| formula | symmetry | case | theory | remark | result |
|---|---|---|---|---|---|
| CeOCl | P4/nmm | - | r2SCAN+U and HSE06 | - | ε∞ 3.98; vibrational part of the static dielectric constant 11.6; refractive index 1.99; birefringence Δn 0.059; below-bandgap Fresnel reflectance 0.110; electronic dipole polarizability 6.82 Å³ per formula unit |
| film of W3Cr on a-SiO2 | - | - | r2SCAN with HSE06 band edges | a learned potential made the glass; doubtful | ΦBp 5.037 eV |
| Ti2Ir6B | P4/mmm | 193Ir Mössbauer spectroscopy | r2SCAN | - | ⟨δ⟩ relative to Ir metal 0.18 mm/s |
| Hf2TaInC2 | P63/mmc | - | r2SCAN | - | plasma frequency 3.71 eV; root-mean-square Fermi velocity 5.94 ×10⁵ m/s; ρλ 22.1 ×10⁻¹⁶ Ω m²; lowest plasma frequency ωp 2.90 eV; maximum plasma frequency 4.06 eV; ρλ along the most favorable axis 18.6 ×10⁻¹⁶ Ω m² |